Simulation summary

RuRhGa2 (Fm-3m) / r2SCAN / magnetization M: 0.00 Bohr magnetons per atom
hexagonal sodium antimonide, (0001)-oriented surface, 14.2-Å-thick slab / r2SCAN (remark: doubtful: it includes the strain energy of another functional's geometry) / γ_surf: 0.29 J/m2
NaPbF3 (R3c, no. 161) / a switching path (energies and Berry phases in r²SCAN) / ideal switching field: 16.5 MV/cm
SnSb (tin antimonide) (P-3m1, no. 164) / r²SCAN+rVV10, from the optical spectrum / ωp,intra: 5.35 eV
ScZrSi2 (Pmn21) / r2SCAN / magnetization M: 0.00 Bohr magnetons per atom
MgCu2-type CaAl2, Ga on the Al site, 1 of 16 replaced / PBE / substitution energy E_sub: -0.19 eV
CaTi4N5 (R-3m, no. 166) / isotropic Eliashberg theory in PBEsol / superconducting critical temperature Tc from the isotropic Eliashberg equations: 7.6 K
TmPt2Al (Fm-3m) / PBE / density ρ: 13.73 g/cm³ / total density of states (TDOS) at EF: 0.45 per eV per atom